millerite (NiS) (R3m, #160) by r2SCAN → unit-cell volume (hexagonal axes, Z = 9) 249.7 Å³
trigonal SnPdBiO6 (P-31c, #163) by r2SCAN → volume of the conventional unit cell (18 atoms) 227.3 Å³
orthorhombic Sn2MgY3 (Pmc21, #26) by r2SCAN → unit-cell volume (12 atoms) 329.5 Å³, volume per atom 27.46 Å³
cubic ZrTiBa2O6 (Fm-3m, #225) by MACE-MPA-0+D3(BJ) (machine-learned potential) → unit-cell volume (40 atoms) 558.3 Å³
tetragonal NiRh6Co (I4/mmm, #139) by PBEsol → unit cell volume (Z = 2) 205.5 Å³
Ba2ZnNAs (P21/m) by r2SCAN → volume of the conventional unit cell (Z = 2) 261.5 Å³
rhombohedral ZnCdS2 (R3m, #160) by Stillinger-Weber (force field) → volume of the conventional unit cell (hexagonal axes) 265.9 Å³, number of atoms in the cell 12
bcc W by PBE → conventional cell volume 32.29 Å³, number of atoms in the cell 2, volume per atom 16.15 Å³
NaGeSb (R3m) by SevenNet-l3i5+D3(BJ) (machine-learned potential) (remark: doubtful: it relaxed to a cell whose proportions differ from the given one's by over 8%) → volume of the unit cell (hexagonal axes, 9 atoms) 242.1 Å³, volume per atom 26.90 Å³
orthorhombic POCl3 (Pmn21, #31) by MACE-MPA-0+D3(BJ) (machine-learned potential) (remark: doubtful: it relaxed to a cell whose proportions differ from the given one's by over 8%) → volume of the conventional unit cell 283.0 Å³, number of atoms in the cell 10
monoclinic Ni2PdRuSi4 (Pm, #6) by BLYP → volume of the conventional unit cell (8 atoms) 114.0 Å³
La4In3 (R-3) by r2SCAN → cell volume (hexagonal axes) 1320 Å³, number of atoms in the cell 42
tetragonal CdP2 (I4122, #98) by PET-OMAD-S (machine-learned potential) → cell volume V (12 atoms) 261.3 Å³
tetragonal Sn2PtBaSi (I4mm, #107) by HSE06 → unit cell volume (10 atoms) 241.6 Å³
MgPd2Ga (Fm-3m) by PBEsol → volume of the unit cell (Z = 4) 235.3 Å³
alpha-SrSiO3 (C2/c) by r2SCANh → volume of the conventional unit cell (60 atoms) 889.8 Å³